Formula	Space group	Functional	Remark	Result
hexagonal CoIrRu<sub>2</sub>	P-6m2	LAK	doubtful; another spin order may be lower	total magnetic moment 1.88 μB/formula unit
orthorhombic CuLi<sub>2</sub>Pd	Immm	r2SCAN meta-GGA	-	total magnetic moment per formula unit 0.00 μB
orthorhombic Al<sub>4</sub>Co<sub>5</sub>IrTiW	Pmmm	optPBE-vdW	another spin order may be lower	total magnetic moment 3.04 μB per formula unit
cubic Mn<sub>3</sub>Pd	Pm-3m	r2SCAN meta-GGA	-	net magnetic moment 11.34 μB per formula unit
Ge4Te3Se	R3m	r2SCAN+rVV10	-	magnetic moment 0.00 μB/formula unit
BaPd2Ge	P63/mmc	r2SCAN meta-GGA	-	magnetic moment 0.00 μB/formula unit
tetragonal FePd<sub>2</sub>Rh	P4/mmm	WC	another spin order may be lower	magnetic moment per formula unit 4.45 μB
rhombohedral GdS<sub>2</sub>Tl	R-3m	LDA+U	other calculations of this phase find no net moment	total magnetic moment per formula unit 7.0 μB
trigonal Hf<sub>2</sub>S<sub>2</sub>Se<sub>4</sub>V	P-3m1	DFT (PBEsol)	another spin order may be lower	net moment 1.05 μB per formula unit
FePtPd3Ir3	Pmm2	GAM	another spin order may be lower	total magnetic moment 4.45 μB/formula unit
trigonal Cl<sub>8</sub>Fr<sub>3</sub>Mn<sub>2</sub>Na	P-3m1	r2SCAN+U+rVV10	-	magnetic moment 0.00 μB per formula unit
rhombohedral BF<sub>2</sub>KO<sub>3</sub>Zn<sub>2</sub>	R32	r2SCAN meta-GGA	-	total magnetic moment 0.00 μB per formula unit
orthorhombic F<sub>8</sub>MnTa	Cmmm	r2SCAN+U+rVV10	the magnetic order is undecided	net magnetic moment 0.00 μB per formula unit
PbSc2S4	Fd-3m	r2SCAN+rVV10	-	total magnetic moment per formula unit 0.00 μB
SrGa2SnO6	C2/m	HSE06 hybrid DFT	-	magnetic moment 0.00 μB/formula unit
rhombohedral LaO<sub>6</sub>RhSr<sub>3</sub>	R-3c	r2SCAN meta-GGA	-	magnetic moment 0.00 μB per formula unit
ZrTiIn2	P4/mmm	r2SCAN meta-GGA	-	total spin moment per formula unit 0.00 μB
orthorhombic CrO<sub>4</sub>W	Immm	AM05	-	net magnetic moment 0.00 μB per formula unit
trigonal Ba<sub>2</sub>C<sub>6</sub>F<sub>3</sub>	P-3m1	r2SCAN meta-GGA	-	total magnetic moment 0.00 μB per formula unit
tetragonal Ba<sub>3</sub>FeMo<sub>2</sub>O<sub>9</sub>	P4mm	r2SCAN meta-GGA	-	total magnetic moment 0.00 μB/formula unit
tetragonal BaSnTe<sub>4</sub>Tl<sub>2</sub>	I-42m	r2SCAN+rVV10	-	net moment 0.00 μB/formula unit
CsGaP	P42/mcm	r2SCAN meta-GGA	-	total magnetic moment 0.00 μB per formula unit
monoclinic BiMnO<sub>3</sub>	C2/c	vdW-DF-cx	-	net magnetic moment 4.0 μB/formula unit
tetragonal BaS<sub>32</sub>Sc<sub>31</sub>	P4mm	r2SCAN meta-GGA	-	net magnetic moment per formula unit 0.00 μB
ReC4O4Cl	P21/c	r2SCAN+rVV10	-	magnetic moment 0.00 μB per formula unit
Rb3PdNb4(PO4)8	P1	HSE06 hybrid DFT	the magnetic order is undecided	magnetic moment per formula unit 1.00 μB
TiV2Au	Ama2	r2SCAN meta-GGA	-	net magnetic moment per formula unit 0.00 μB
orthorhombic AsH<sub>2</sub>KO<sub>4</sub>	Fdd2	HSE06 hybrid DFT	-	total magnetic moment per formula unit 0.00 μB
hexagonal CsF	P6<sub>3</sub>/mmc	r2SCAN meta-GGA	-	net magnetic moment 0.00 μB per formula unit
Hf6FeCo2N6	Fmmm	DFT (PBEsol)	another spin order may be lower	net moment 1.27 μB per formula unit
orthorhombic Ga<sub>2</sub>MoO<sub>6</sub>	Pbcn	r2SCAN+rVV10	-	total spin moment 0.00 μB per formula unit
orthorhombic BMn	Cmcm	r2SCAN meta-GGA	-	total spin moment 2.09 μB per formula unit